Calculated properties

- ZnRhPuO6 (space group P-31c): HSE06 calculated least direct gap 1.82 eV
- K2CuPdF6 (space group I4/mmm): r²SCAN+U electrons per atom (filled shells, F 2p) 5.7, band centre from the valence band top (filled shells, F 2p) -3.97 eV
- MgIrGa (space group I212121, No. 24): r2SCAN volume 15.9 Å³ per atom
- cubic In2O3, Va_O-Va_O associate: PBE0 transition level above valence band (+4/+2) 1.91 eV
- Ba2La2O5 (space group Pnma): HSE06 calculated least direct gap 3.94 eV, calculated band gap with spin-orbit coupling 3.82 eV, density 5.64 g/cm³, energy above competing phases 56 meV/atom
- C10H8BrNO2 (space group P-1, No. 2): r²SCAN+rVV10 mean electron mass 4.80 electron masses
- Fe2Ti2O7 (space group C2/m, No. 12): r²SCAN+U distance to the next valence band of its spin 0.08 eV
- CsNi(SeO4)2 (space group R-3, No. 148): r²SCAN+U energy of formation -1.04 eV per atom
- Sr3Ti2ZrO9 (space group P-3m1, No. 164): optB88-vdW calculated smallest direct gap 2.402 eV
- KCuSe (space group P63/mmc, No. 194), at 300 K: r2SCAN frequency below which heat is carried (50%) 54 cm-1, frequency below which heat is carried (90%) 108 cm-1
- film of Au(111) on ZnF2(100), fit 2: r²SCAN+rVV10 with HSE06 band edges (remark: this method failed a lab check: a barrier's change between two metals on one substrate) electron barrier 1.22 eV, hole barrier 4.93 eV
- Mg4Sb2O9 (space group P-3c1, No. 165), at 300 K: r2SCAN median free path (heat carriers) 75 nm, median speed (heat carriers) 4.1 km/s, median lifetime (heat carriers) 16 ps
- V2MoSi (space group P42/mmc, No. 131): r2SCAN shear modulus 128 GPa, Young's modulus 324 GPa
- NaCuC2 (space group P4/mmm, No. 123): rev-vdW-DF2 (remark: doubtful) hole mass (harmonic mean over directions) 1.635 m_e
- Y2BiOsO8 (space group Cmmm, No. 65): HSE06 calculated band gap 0.00 eV
- SrY2O4 (space group Fd-3m), holes: r²SCAN + spin-orbit coupling Seebeck coefficient at 300 K (doping 1e+18 per cm³) 729 μV/K, Seebeck coefficient at 300 K (doping 1e+19 per cm³) 531 μV/K, Seebeck coefficient at 300 K (doping 1e+20 per cm³) 335 μV/K, Seebeck coefficient at 300 K (doping 1e+21 per cm³) 151 μV/K
- Ag2GaAlO4 (space group C2/m, No. 12): r2SCAN net moment 0.00 μB per atom
- Tl2CrS3 (space group C2/c): r²SCAN+rVV10 shifted to the HSE06 gap calculated onset above band gap 0.29 eV, onset of direct absorption at 10 per μm 1.46 eV, direct absorption at 589 nm 24 per μm, efficiency of an ideal solar cell 0.5 μm thick by direct absorption 19.2 %
- Cr3Rh4Si (space group I4/mmm): r2SCAN largest spin moment within a sphere 2.93 μB
- ordered InSb0.5P0.5 (space group I-42d, No. 122): GW (G0W0@r²SCAN) calculated least direct gap 0.72 eV, quasiparticle weight at valence top 0.74, quasiparticle weight at conduction bottom 0.76, calculated band gap with spin-orbit coupling 0.62 eV, calculated least direct gap with spin-orbit coupling 0.62 eV
- Hf3SnN2 (space group P-6m2, No. 187): r2SCAN net moment 0.00 μB per atom
- SrCuScTe2S (space group Cmcm, No. 63), holes: HSE06 + spin-orbit coupling highest power factor over relaxation time (with a coefficient of at least 100 microvolt per K, 300 K) 4.1 ×10¹⁰ W/(m K² s)
- Mo3Nb (space group Cmcm, No. 63): PET-OMAD-S (machine-learned potential) lowest optical phonon at the zone centre (negative if imaginary) 163.2 cm⁻¹
- orthorhombic Sb2Se3: PBE+D3 longitudinal speed of sound 2.97 km/s, transverse speed of sound 1.64 km/s, Debye temperature 179 K [lab value: Debye temperature = 240 K (80 K)]
- Pm-3m CsCl(110) on P-4m2 AlInAs2(112) [zincblende (110)]: r²SCAN+rVV10 work of separation 0.387 J/m², shortest distance across 2.30 Å, interface dipole -2.77 eV
- V3GaC2 (space group P63/mmc, No. 194): r2SCAN (remark: metallic, and in good metals electrons carry most of the heat) electronic thermal conductivity by Wiedemann Franz at 300 K 26 W/(m K), bulk over shear modulus 1.42, longitudinal sound speed 8.14 km/s, transverse sound speed 4.90 km/s, mean sound speed 5.42 km/s, Debye temperature 730 K, minimum lattice thermal conductivity 2.0 W/(m K)
- Ca4Bi6O13 (space group Amm2): r2SCAN shear modulus 29 GPa, Young's modulus 76 GPa
- Sc2IrAl8 (space group P4/mmm, No. 123): r2SCAN (remark: metallic, and in good metals electrons carry most of the heat) bulk over shear modulus 1.42, longitudinal sound speed 6.80 km/s, transverse sound speed 4.10 km/s, mean sound speed 4.53 km/s, Debye temperature 524 K, minimum lattice thermal conductivity 1.3 W/(m K)
- La3P2Te (space group P-3m1, No. 164): r²SCAN+rVV10 states at the Fermi level 0.26 per eV per atom
- CsMg4Bi3 (space group P4/mmm, No. 123): PBEsol lowest optical phonon at the zone centre (negative if imaginary) 40.95 cm⁻¹
- Pr3Si2S8I (space group C2/c, No. 15), at 600 K: r2SCAN frequency below which heat is carried in 100 nm grains (50%) 37 cm-1, frequency below which heat is carried in 100 nm grains (90%) 153 cm-1
- ordered Sn0.25Ge0.75O2(011) slab (space group Immm, No. 71): r2SCAN surface energy 1.19 J/m²